Calculated properties

We ran r²SCAN+rVV10 on Bi3Te4 in R-3m, #166 and found that its net moment is 0.00 μB/atom.

We ran r2SCAN on MgFeRh4Ga2 in P4/mmm, #123 and found that its net moment is 0.56 μB/atom.

When ScMn2Pd5 in I4/mmm, #139 is calculated with r2SCAN, the net moment is 0.00 μB/atom.

We ran r2SCAN on W2Fe3As in P63/mmc, #194 and found that its net moment is 1.30 μB/atom.

We ran r2SCAN on ilmenite CdTiO3 in R-3 and found that its net moment is 0.00 μB/atom.

When ZrIn2 in I41/amd, #141 is calculated with r²SCAN+rVV10, the net moment is 0.00 μB/atom.

We ran r2SCAN on Hf6CrSn2 in P-62m, #189 and found that its net moment is 0.00 μB/atom.

We ran r²SCAN+D3(BJ) on Cu2MoCl6 in R-3 and found that its net moment is 0.22 μB/atom.

We ran r²SCAN+rVV10 on K3RuBr6 in P21/c, #14 and found that its net moment is 0.00 μB/atom.

When MnFe5B3 in Amm2, #38 is calculated with r2SCAN, the net moment is 1.57 μB/atom.

When HfTaFeCo in F-43m, #216 is calculated with r2SCAN, the net moment is 0.49 μB/atom.

We ran r²SCAN+rVV10 on fluorite-type TbO2 (4f electrons in the valence) (remark: in its own antiferromagnetic order) and found that its net moment is 0.00 μB/atom.

When CaPt8Cu18Ag4Zn in P4/mmm, #123 is calculated with r2SCAN, the net moment is 0.00 μB/atom.

We ran r2SCAN on KP in P212121, #19 and found that its net moment is 0.00 μB/atom.

When C14H32B2CoO18 in P-1, #2 is calculated with r²SCAN+rVV10, the net moment is 0.04 μB/atom.

We ran r2SCAN on Ba2AuBi in Fm-3m, #225 and found that its net moment is 0.00 μB/atom.